Crystal	Symmetry	System	Functional	Remark	Result
Ag2CdGeSeTe3	Ama2	-	r²SCAN	-	ΔE relative to the Cm ordered structure (50% unlike pairs) 5.442 meV/atom
InAlP<sub>2</sub>Se<sub>8</sub>	#16	-	r2SCAN and r2SCAN+rVV10	-	largest linear electro-optic coefficient 3.91 pm/V; largest EO figure of merit n³r 44.0 pm/V; highest n³r normalized by the relative permittivity in the field direction 6.21 pm/V
olivine-type Mn<sub>2</sub>SnSe<sub>4</sub>	-	-	r2SCAN+rVV10 shifted to the HSE06 gap	-	theoretical absorption onset relative to the band gap 0.33 eV; direct-transition absorption onset at α = 10 × 10⁴ cm⁻¹ 2.41 eV; 589 nm absorption coefficient due to k-conserving transitions 5.4 per μm; η<sub>max</sub> of an ideal 0.5 μm thick solar cell (direct transitions only) 22.6 %
Y<sub>2</sub>CuZn<sub>3</sub>Al<sub>4</sub>	#115	-	r²SCAN	-	bulk modulus 89 GPa
SnGe<sub>5</sub>	#11	-	r²SCAN	-	atomic volume 25 A^3/atom
ScKS2O8	C2/m	-	PBEsol	-	median photon energy hν for optical transitions 10.91 eV
HfPd<sub>5</sub>Al	#123	-	LDA	-	atomic volume 15 A^3/atom
C<sub>13</sub>H<sub>12</sub>ClNO	#4	-	r2SCAN+rVV10	-	avg. Bader vol. (C) 10.4 Å^3; avg. Bader vol. (H) 5.1 Å^3; avg. Bader vol. (O) 20.8 Å^3; avg. Bader vol. (N) 13.6 Å^3; avg. Bader vol. (Cl) 32.9 Å^3
OsSn	#198	(110) face	r²SCAN	may be polar	specific surface energy 1.2 J/m²
Nb<sub>5</sub>V<sub>2</sub>	#139	-	r²SCAN	-	net spin moment 0.0 Bohr magnetons per atom
AgSbP<sub>2</sub>S<sub>6</sub>	#2	-	r2SCAN+rVV10	-	shear modulus 14.6 GPa; modulus of elasticity 35.7 GPa; Poisson's ratio ν 0.23; crystal density 3.62 g/cm³; bulk modulus −V(∂P/∂V) 18.4 GPa; elastic anisotropy (universal index) 3.7
Ho2SiO4S	Pbcm	-	r²SCAN	-	rms displacement of O along the a axis at 298 K 0.074 angstrom; b-axis RMS displacement of O at 298 K 0.075 angstrom; r.m.s. amplitude of thermal vibration of O along the c-axis at T = 298 K 0.075 angstrom; rms displacement of S along the a axis at 298 K 0.090 angstrom; b-axis RMS displacement of S at 298 K 0.100 angstrom; r.m.s. amplitude of thermal vibration of S along the c-axis at T = 298 K 0.077 angstrom
Ba<sub>2</sub>MnTaO<sub>6</sub>	#15	-	r2SCAN+U	-	largest local spin moment inside an integration sphere 3.40 μ_B; energy change from the most favourable altermagnetic order to the most favourable competing order -20 meV per magnetic atom
Y<sub>3</sub>NiIr<sub>2</sub>In<sub>3</sub>	#189	-	r²SCAN	-	electric field gradient (EFG) V<sub>zz</sub> at indium nuclei -1.84 ×10²¹ V/m²; asymmetry parameter of the electric field gradient at In 0.51; absolute value of the nuclear quadrupole coupling constant of indium 34.4 MHz; highest In NQR frequency 5.61 MHz
Zr2CuSb3	P-4m2	-	r²SCAN	-	a-axis plasma energy 4.2 eV; ω<sub>p</sub> (E ∥ c) 1.7 eV
BaSrCa<sub>2</sub>Ni	#123	-	r²SCAN	-	imaginary part of the interband dielectric function at 0.5 eV 34; imaginary part of the interband dielectric function at 0.75 eV 28; imaginary part of the interband dielectric function at 1 eV 21; imaginary part of the interband dielectric function at 1.25 eV 21; imaginary part of the interband dielectric function at 1.5 eV 15; imaginary part of the interband dielectric function at 2 eV 8.9